## Y6MgIn5 (space group Cmmm)
r²SCAN results
colour CIELAB (L*): 81
colour CIELAB (a*): 1
colour CIELAB (b*): -1
colour CIELAB (C*): 1

## Ca3Pt3Cu (space group Cmcm)
r²SCAN results
colour CIELAB (L*): 73
colour CIELAB (a*): 5
colour CIELAB (b*): 3
colour CIELAB (C*): 6

## Ca3Ir2Ga4 (space group C2/m)
r²SCAN results
colour CIELAB (L*): 74
colour CIELAB (a*): 1
colour CIELAB (b*): 0.00
colour CIELAB (C*): 1

## ZrCo4Ga (space group F-43m)
r²SCAN results
colour CIELAB (L*): 83
colour CIELAB (a*): -1
colour CIELAB (b*): 5
colour CIELAB (C*): 5